Computed values

Sn₂CoO₅ (space group #63) | r2SCAN+U | E_f: -1.74 eV per atom